Calculated properties

bulk 2H-WS2, migration of the Cl interstitial, charge state +1 by r2SCAN (remark: this method missed its lab check) -> diffusion barrier in the (0 0 1) plane 0.09 eV
NbLuO4 (space group P2/c), point defect Nb_Lu by HSE06 -> (2+/+) level relative to the valence band maximum 2.86 eV, (2+/+) level's depth below the conduction band minimum 2.11 eV, (+/0) level relative to the valence band maximum 4.21 eV, (+/0) level's depth below the conduction band minimum 0.76 eV
Zr3YN4 (space group Pm-3m) by phonons alone in r2SCAN, at 300 K -> mean free path of conduction electrons at 300 K with the r2SCAN meta-GGA 5.4 nm
Al5AuTe8 (space group P-42m), at 600 K by r2SCAN+rVV10 -> median group velocity of heat-carrying phonons along the direction of highest thermal conductivity 0.99 km s⁻¹, median τ of heat-carrying phonons along the κ_max direction 3.2 ps
AmS2Br2 (space group C2/m) by r2SCAN+rVV10 -> V/N 29.8 Å³/atom
Li(O2)4 (space group R-3m) by r2SCAN (remark: metallic, and in good metals electrons carry most of the heat) -> ratio of bulk to shear moduli (K/G) 1.74, longitudinal sound velocity 4.10 km s⁻¹, v_t 2.34 km s⁻¹, v_m 2.60 km s⁻¹, Θ_D 337 K, theoretical minimum κ_L 0.93 W/(m·K)
Zr8SiGe3 (space group P422) by PBEsol -> V/N 19.3 Å³/atom
PuTlS2 (space group P63/mmc) by r2SCAN+rVV10 -> V_zz(Tl) -6.63 ×10²¹ V/m², (V_xx − V_yy)/V_zz at the Tl site 0.01, V_zz(S) 1.50 ×10²¹ V/m², (V_xx − V_yy)/V_zz at the S site 0.59, magnitude of e²qQ/h at the S site 2.52 MHz, highest nuclear quadrupole resonance frequency of sulfur 1.33 MHz
rock-salt TiC (space group Fm-3m), neutral point defect Va_C, C-rich by r2SCAN -> ΔE_f without atomic relaxation 1.54 eV, change in net magnetic moment 0.0 Bohr magnetons
Fe2NbMg (space group Fm-3m) by MACE-MPA-0 (machine-learned potential) -> G_H 74.67 GPa, Hill Young's modulus E_H 193.2 GPa, single-crystal elastic constant C11 233.9 GPa, single-crystal elastic constant C12 116.9 GPa, single-crystal elastic constant C44 87.94 GPa, highest Gamma-point phonon wavenumber of the calculated cell 340.9 cm⁻¹
Li2SrBr4 (space group C2/m) by r2SCAN -> r2SCAN E_g w/o SOC 5.29 eV
Hf4GeSiC2 (space group P-6m2) by r2SCAN -> interband part of Im ε(ω) at a photon energy of 3 eV 15, interband part of Im ε(ω) at a photon energy of 5 eV 7.9
Li3NaCs2As2 (space group Pm) by r2SCAN+SOC -> valence-band spin splitting 0.00 meV, valence-band spin-splitting constant 0.11 eV Å, spin splitting of the conduction band 0.00 meV
orthorhombic CdCu2GeS4, +0.5% biaxial strain in the (010) plane by CAM-B3LYP -> theoretical bandgap energy 4.54 eV; vs lab value: unstrained CdCu2GeS4 (orthorhombic, Pmn21): band gap 2.05 eV
GeSeTe (25% Te) (space group Pnma), random mixed crystal by HSE06 -> E_c(k ≈ (0, 0.31, 0.23)) − E_VBM 1.41 eV, E_c(k ≈ (0, 0.38, 0)) − E_VBM 1.42 eV, E_c(k) − E_VBM at zone-boundary k = (0, 0.5, 0) 1.58 eV, E_c(k ≈ (0, 0, 0.47)) − E_VBM 1.69 eV
V4Ti2O9 (space group P-3c1) by r2SCAN+U shifted to the HSE06 gap -> photon energy hν at the 10 per micron onset of direct absorption 1.72 eV, maximum theoretical PV efficiency for a 0.5-micrometer-thick absorber (direct absorption only) 29.9 %
BiSnPdBa (space group Cmcm), 119Sn Mössbauer resonance by r2SCAN+rVV10 -> tin isomer shift referenced to SnO2 or CaSnO3 1.94 mm/s, Sn quadrupole splitting 0.97 mm/s, V_zz(Sn) -11.5 ×10²¹ V/m², (V_xx − V_yy)/V_zz at the Sn site 0.33
Hg2TeSe (space group I-42d) by r2SCAN+rVV10 -> perceptual lightness L* 67, CIELAB a* (+ red, − green) 0.00, CIELAB b* 7, chroma (C*_ab) 7
LiGeVO5 (space group P21/m) by r2SCAN+SOC -> valence-band spin splitting 0.00 meV, valence-band spin-splitting constant 0.00 eV Å, spin splitting of the conduction band 0.00 meV, linear spin-splitting coefficient of the conduction band 0.00 eV Å
glassy Ge0.34As0.3Te0.22Se0.14 by r2SCAN (remark: a learned potential made the glass) -> zero-frequency dielectric constant 19.459
Ag2ReF7 (space group C2/c) by r2SCAN -> antiferromagnetic-to-paramagnetic transition temperature 4.7 K, magnetic transition temperature from mean-field theory (MFT) 20 K, paramagnetic Curie–Weiss temperature -23 K, energy width of the spin-wave spectrum 5.7 meV, speed of the fastest magnons 3.6 km s⁻¹, lowest magnon velocity 0.10 km s⁻¹
glassy silicon aluminum oxynitride (Al/(Si+Al) = 0.12, N/(N+O) = 0.07) by HSE06 (remark: a learned potential made the glass) -> theoretical band gap (tail states included) 5.504 eV
Rh2SbAs (space group Pmn21) by r2SCAN -> C11 220 GPa, C12 147 GPa, C13 116 GPa, C22 222 GPa, C23 130 GPa, C33 209 GPa
P42/mnm TaO2 (110)/P6/mmm MgB2 (10-11) junction by r2SCAN+rVV10 -> ideal work of separation (W_sep) 1.89 J m-2, shortest interfacial contact distance 1.48 Å, contact potential across the interface -0.10 eV
VS2H (space group R3m), +3% uniaxial strain along [1-100] by HSE06+D3 -> V/N 13.3 Å³/atom
Au3Ag2 (space group C2/m), +1.2% biaxial strain in the (001) plane by EAM (force field) -> lowest optical-branch frequency at the BZ center (negative for an imaginary mode) 65.02 cm⁻¹
Sc5Rh4Pd (space group P4/mmm) by r2SCAN (remark: metallic, and in good metals electrons carry most of the heat) -> ratio of bulk to shear moduli (K/G) 3.23, longitudinal sound velocity 5.26 km s⁻¹, v_t 2.46 km s⁻¹, v_m 2.77 km s⁻¹, Θ_D 322 K, theoretical minimum κ_L 0.86 W/(m·K)
ZnNi2Sc3 (space group P4/mmm) by vdW-DF-cx -> electronic DOS in a window of about ±0.2 eV centered on the Fermi energy 0.654 states/eV per atom
Ga5CuPtLa (space group Imm2) by r2SCAN -> theoretical band-gap energy (incl. SOC) 0.00 eV
vertical MgI2/ZrS3 heterostructure of monolayers by HSE06 with r2SCAN's spin-orbit shift -> theoretical energy gap of the bottom layer 2.01 eV, theoretical energy gap of the top layer 4.25 eV
Ca4SrTe5 (space group I4/mmm) by r2SCAN+rVV10 shifted to the HSE06 gap -> theoretical onset–gap separation (E_onset − E_gap) 1.00 eV, photon energy hν at the 10 per micron onset of direct absorption 3.43 eV, absorption coefficient at 589 nm from direct transitions 0.00 per μm, maximum theoretical PV efficiency for a 0.5-micrometer-thick absorber (direct absorption only) 2.2 %
Al3Ti6C2N (space group Cm), +2.4% biaxial strain in the (010) plane by PBEsol (remark: without LO-TO splitting) -> highest Γ-point phonon frequency 693 cm⁻¹